r2SCAN+rVV10 run on Rb3La3USe8 (R-3m) finished: energy above hull = 23 meV/atom, cohesive energy = 4.82 eV/atom, density = 4.84 g/cm³, formation energy with spin-orbit coupling = -1.964 eV/atom
DFT (r2SCAN) run on CaLaF5 (C2/c) finished: energy above hull = 142 meV/atom, cohesive energy = 5.74 eV/atom, density = 4.60 g/cm³
DFT (r2SCAN) run on NiGeS (Pca21) finished: energy above hull = 11 meV/atom, cohesive energy = 4.24 eV/atom, density = 6.11 g/cm³
DFT (r2SCAN) run on Bi2(SO4)3 (C2/c) finished: energy above hull = 32 meV/atom, cohesive energy = 4.23 eV/atom, density = 4.01 g/cm³, formation energy with spin-orbit coupling = -1.367 eV/atom [experiment: Bi2(SO4)3 (phase not stated): density = 5.08 g/cm³, formation enthalpy = -2544.3 kJ/mol (298 K)]
DFT (r2SCAN) run on GdWB4 (Pbam) finished: energy above hull = 0.0 meV/atom, cohesive energy = 6.73 eV/atom, density = 9.91 g/cm³, formation energy with spin-orbit coupling = -0.594 eV/atom
DFT (r2SCAN) run on Rb3PbMg2F9 (P-3m1) finished: energy above hull = 22 meV/atom, cohesive energy = 4.33 eV/atom, density = 4.81 g/cm³, formation energy with spin-orbit coupling = -3.218 eV/atom
r2SCAN+U run on vanadium dioxide (VO2) (Pca21) finished: energy above hull = 0.0 meV/atom, density = 4.69 g/cm³ [experiment: VO2 (monoclinic, P21/c): density = 4.65 g/cm³ (X-ray density)]
r2SCAN+rVV10 run on CsKInCl3 (C2/m) finished: energy above hull = 117 meV/atom, cohesive energy = 3.18 eV/atom, density = 3.16 g/cm³
r2SCAN+U run on Ba3CoO4 (C2/c) finished: energy above hull = 17 meV/atom, density = 5.96 g/cm³
r2SCAN+rVV10 run on CdZnCl4 (C2/m) finished: energy above hull = 22 meV/atom, cohesive energy = 2.78 eV/atom, density = 3.87 g/cm³
r2SCAN+U run on Fr2KPuBr6 (Fm-3m) finished: energy above hull = 0.0 meV/atom, density = 4.69 g/cm³
r2SCAN+rVV10 run on PbGeI4 (C2/m) finished: energy above hull = 11 meV/atom, cohesive energy = 2.67 eV/atom, density = 5.58 g/cm³, formation energy with spin-orbit coupling = -0.459 eV/atom